Calculated properties

Task: estimate the DFT-r2SCAN result for Ca3CoIrO6 [R-3c].
Answer: Co spin moment magnitude (with SOC) 2.62 μB

Task: estimate the r2SCAN+rVV10 result for OsC6N4H8Cl4 [P-1].
Answer: Os spin moment magnitude (with SOC) 0.89 μB